DFT results

Within GW (G0W0@HSE06), La2Na2SbCl5 (space group I4/mmm) (at 1 GPa) is found to have a computed band gap of 0.58 eV.
3R-WS2 (space group R3m) was studied in GW (G0W0@r²SCAN), where its computed band gap equals 1.58 eV. Experimentally, it has an optical gap of 2.07 eV (3R).